Calculated properties

[DFT-r2SCAN] Nb9O21(AsO4) in C2: energy above hull (E_hull) = 0.0 meV/atom, cohesive energy (E_coh) = 6.51 eV/atom, crystal density = 4.59 g cm⁻³
[r²SCAN + spin-orbit coupling] wurtzite-stannite copper cadmium germanium sulfide in Pmn21, mobile electrons (remark: The undoped crystal's own electrons and holes change the coefficient by 10 μV/K or more up to 10¹⁸ per cm³ at 900 K, and the second set's often at heavier doping and lower temperature too. Those values hang on the gap, and on giving electrons and holes the same relaxation time. r2SCAN usually makes a gap too narrow. HSE06 gives these bands a gap of 1.67 eV): maximum PF/τ at room temperature = 1.5 ×10¹⁰ W/(m K² s), maximum PF/τ at 600 K = 4.1 ×10¹⁰ W/(m K² s), maximum PF/τ at 900 K = 9.6 ×10¹⁰ W/(m K² s)
[PBEsol+DMFT] K2NiF4-type potassium tetrafluorocobaltate(II) in I4/mmm, (001) surface plane, 13.0 Å thick film: maximum dynamically screened moment of a d shell in the paramagnetic state = 2.923 μ_B, max. d-shell μ_inst = 2.936 μ_B
[r²SCAN+U] Li6VCl8 in Fm-3m: mean net atomic charge of Li from Bader analysis = 0.92 e, mean net atomic charge of V from Bader analysis = 1.43 e, mean net atomic charge of Cl from Bader analysis = -0.87 e
[DFT-r2SCAN] crystalline NbZrN2 gate on a-HfSiO4, with 2 O/nm² at the interface (remark: a learned potential made the glass; this method failed its lab check): metal gate effective work function = 4.455 eV
[DFT-r2SCAN] cubic BaNbO3: bulk modulus = 185 GPa
[DFT-r2SCAN] Y4W2Ge3C3 in C2/c: product of resistivity and electron mean free path along the least favourable axis = 38.0 ×10⁻¹⁶ Ω m²
[DFT-r2SCAN] L12 Fe3Al in Pm-3m: net magnetization = 1.80 μB/atom [experiment: Fe3Al (Fm-3m): saturation moment per atom 1.3 μB]
[DFT-r2SCAN] Cu2MgSiSe4 in I-42m, at T = 300 K: lattice component of thermal conductivity (κl) = 4.6 W/m-K, phonon thermal conductivity of the isotopically pure crystal = 4.6 W/m-K, κL at 100 nm grain size = 2.2 W/m-K, lattice thermal diffusivity = 2.6 mm²/s, volumetric heat capacity at constant volume = 1.74 MJ/(m³ K), Cv-weighted anharmonic phonon linewidth as % of frequency = 2.2
[r²SCAN+rVV10] Pu2Br5 in P21/m: average volume per atom = 31.2 Å³ per atom
[r²SCAN+rVV10] Na2PdS2 in Cmc21: average volume per atom = 19.5 Å³ per atom
[r²SCAN+rVV10] RbAg3Te2 in C2/m: tellurium 5p occupation number per atom = 4.9, centroid of the occupied Te 5p PDOS (E_VBM = 0) = -2.56 eV
[r²SCAN+U] Zn2GaV3O8 in R-3, at 600 K: cubic anharmonic force as a percentage of the harmonic force at classical thermal displacements = 22, four-phonon share of heat-carrying phonon scattering in per cent = 8, percent of lattice heat conduction due to interband phonon tunneling = 5
[DFT-r2SCAN] TaNbO4 in C2/m: lattice thermal conductivity κa at room temperature from r2SCAN BTE calculations = 9.91 W/m-K, κL along b at room temperature (r2SCAN, phonon BTE) = 14.81 W/m-K, c-axis lattice thermal conductivity at room temperature from the Boltzmann transport equation with r2SCAN = 9.52 W/m-K, cutoff MFP giving half of the total lattice thermal conductivity at room temperature by the BTE with the r2SCAN meta-GGA = 60.2 nm, isotopically pure average lattice thermal conductivity at room temperature (r2SCAN, BTE) = 11.29 W/m-K, 4ph scattering rate Γ_4ph normalised by the total rate for heat-carrying modes at room temperature (BTE with r2SCAN force constants) = 4.7 %
[DFT-r2SCAN] stannite CuZn2InSe4: frequency of the most intense Raman mode = 176 cm-1, % of total integrated Raman intensity in the dominant peak = 56, scattering efficiency of the strongest Raman line = 8200 ×10⁻⁹ per cm per sr, total Raman scattering efficiency = 15000 ×10⁻⁹ per cm per sr, average electronic dielectric constant = 8.10
[DFT-r2SCAN] Sc2Pt4GaAl in P4/mmm: bandwidth of hyperbolic dispersion = 0.00 eV, average interband ε₂ between 800 and 2500 nm = 39
[DFT-r2SCAN] Sr6Fe(CN2)2N3 in P21212, at T = 300 K: a-axis lattice thermal conductivity of a single 100 nm grain = 1.4 W/m-K, intragrain lattice thermal conductivity along b for a grain size of 100 nm = 0.86 W/m-K, intragrain lattice thermal conductivity along c for a grain size of 100 nm = 2.0 W/m-K
[r²SCAN+rVV10] C10H17NO in P-1: mean C Bader volume = 8.7 Å³, mean H Bader volume = 6.3 Å³, mean O Bader volume = 16.2 Å³, mean N Bader volume = 13.0 Å³
[DFT-r2SCAN] Sc2MnC2 in C2/m (remark: metallic, and in good metals electrons carry most of the heat): bulk-to-shear modulus ratio = 1.41, longitudinal elastic wave velocity (vl) = 7.46 km s⁻¹, transverse wave speed cT = 4.50 km s⁻¹, average sound speed v_avg = 4.98 km s⁻¹, θ_Debye = 620 K, κL,min = 1.6 W/m-K
[DFT-r2SCAN] Y2Al2Sn in Cmmm: unscreened plasma frequency = 3.93 eV, √⟨v_F²⟩ = 6.27 ×10⁵ m/s, electrical resistivity times electron MFP = 21.4 ×10⁻¹⁶ Ω m², minimum plasma energy ħω_p = 2.90 eV, largest principal value of ωp = 4.49 eV, best-axis ρλ = 16.7 ×10⁻¹⁶ Ω m²
[DFT-r2SCAN] VMoGaC in P-6m2: product of resistivity and electron mean free path along the least favourable axis = 75.3 ×10⁻¹⁶ Ω m²
[DFT (LDA)] CoSi2 (cobalt disilicide) in Pnnm: N(E) within ~0.2 eV of EF = 0.391 states/eV per atom
[DFT-r2SCAN] Y5RuCu4 in P4/mmm: product of resistivity and electron mean free path along the least favourable axis = 17.3 ×10⁻¹⁶ Ω m²
[r²SCAN+rVV10] CsLa2AgS4 in Cmcm: principal component of the electric field gradient at the lanthanum site = 3.75 ×10²¹ V/m², lanthanum electric field gradient (EFG) asymmetry parameter = 0.07, magnitude of the La quadrupole coupling constant = 18.7 MHz, La NQR frequency ν_NQR (highest line) = 4.00 MHz
[r²SCAN+U] YBi2MnO6 in P1: modulus of rigidity (G) = 39.4 GPa, E = 99.6 GPa, Poisson's ratio σ = 0.26, crystal density = 7.52 g cm⁻³, bulk modulus of elasticity = 61.9 GPa, A^U = 1.1
[DFT-r2SCAN] BeGeP2 in I-42d, at T = 300 K: κL,a = 66 W/m-K, lattice thermal conductivity along [010] = 66 W/m-K, lattice part of the thermal conductivity along c = 70 W/m-K
[r²SCAN+rVV10 with HSE06 band edges] F-43m ZnTe(110) on Imma NiFe2O4(100) [spinel (110)]: valence band offset of ZnTe with respect to NiFe2O4 = 1.22 eV, conduction band offset of ZnTe with respect to NiFe2O4 = 0.74 eV
[DFT-HSE06] Ba2La2Co4O11 in Pmmm, (001) surface plane, outermost layer 2 O, subsurface Ba, from the bulk band edges: E_vac − E_VBM = 3.87 eV
[DFT-r2SCAN] Ru2InSi in P4/mmm: interband imaginary permittivity ε″ at 3 eV = 13, interband imaginary permittivity ε″ at 5 eV = 6.9
[DFT-r2SCAN] Fe12NiGe3 in Pm-3m: density of states at the Fermi level = 0.65 per eV per atom
[DFT-r2SCAN] Sr4PtO6 in R-3c, (11-20) surface plane: E_vac − E_VBM = 3.26 eV
[HLE17] H5NCl2 in Imm2, +3.6% shear deformation between [010] and [001] (remark: doubtful): hole effective mass mh* harmonically averaged over directions = 5.312 m_0